First-principles data

4H-zinc selenide, hole carriers | r²SCAN with spin–orbit coupling | Seebeck coefficient at 900 K (doping 1e+18 per cm³): 651 μV/K | Seebeck coefficient at 900 K (doping 1e+19 per cm³): 453 μV/K | Seebeck coefficient at 900 K (doping 1e+20 per cm³): 260 μV/K | Seebeck coefficient at 900 K (doping 1e+21 per cm³): 108 μV/K
Sc3Ag2In (space group P4/mmm) | r²SCAN | formation energy: -0.36 eV/atom
Cd4CsSb3 (space group P4/mmm, tetragonal) | r²SCAN+rVV10 | states at the Fermi level per eV per atom of its element (Cd 4d): 0.005 | states at the Fermi level per eV per atom of its element (Sb 5s): 0.00 | states at the Fermi level per eV per atom of its element (Sb 5p): 0.16
Mo3N4 (space group Pbcm, orthorhombic) | r²SCAN | largest atomic moment: 0.77 μB | magnetisation: 0.00 T | size of the spin polarisation at Fermi level: 0.00 % | lead of parallel spins over the best other order: -57 meV per magnetic atom
BrC2CsN2Ni (space group I4/mmm, tetragonal) | r²SCAN | electron effective mass: 7.20 m_e
Zr8ZnC4 (space group I4/m) | r²SCAN | field gradient Vzz (Zn): 1.26 ×10²¹ V/m² | field gradient's asymmetry (Zn): 0.00 | quadrupole coupling size (Zn): 3.71 MHz | highest NQR line (Zn): 1.11 MHz | field gradient Vzz (C): 0.52 ×10²¹ V/m² | field gradient's asymmetry (C): 0.03
AsBi2La4Se (space group P2/m, monoclinic) | r²SCAN+rVV10 | elastic constant (C44): 52.8 GPa | elastic constant (C55): 52.6 GPa | elastic constant (C66): 36.8 GPa | elastic constant (C15): -20.2 GPa | elastic constant (C25): 19.9 GPa | elastic constant (C35): -0.3 GPa
MgMnO6Ti2 (space group R-3, rhombohedral) | r²SCAN+U | largest atomic moment: 4.14 μB | magnetisation: 0.00 T | lead of parallel spins over the best other order: -30 meV per magnetic atom
Bi2O2Te (112)/BAs (111)B heterointerface | r²SCAN+rVV10 with HSE06 band edges | valence offset (film less substrate): -0.778 eV | conduction offset (film less substrate): -2.33 eV
AgCoCu3 (space group R3m, rhombohedral), v_Cu (q = 0) defect (next to 3 Ag and 9 Cu), 35-atom cell, chemical potentials of the pure elements | GGA-PBEsol | formation energy: 1.14 eV
Au8Bi3La (space group R3m, rhombohedral) | r²SCAN | formation energy: -0.24 eV/atom
amorphous AlN, interstitial F, mean over sites, Fermi level at the valence band's top, against F2 molecules | HSE06 (remark: this method failed its lab check in oxides; a learned potential made the glass) | formation energy (charge -1): -1.87 eV
tetragonal triuranium silicide | rMS-RPBEl | density of states within about 0.2 eV of the Fermi level: 2.140 states/eV per atom
AuCuNa2Se2 (space group C2/m, monoclinic) | SevenNet-0 (machine-learned potential) | lowest optical phonon at the zone centre (negative if imaginary): 18.15 cm⁻¹
GeIn5 (space group Cmmm, orthorhombic) | r²SCAN | volume: 25.5 Å³/atom
bismuth oxyfluoride (BiOF) (space group P3m1, trigonal) | vdW-DF3-opt2 | lowest optical phonon at the zone centre (negative if imaginary): 120.4 cm⁻¹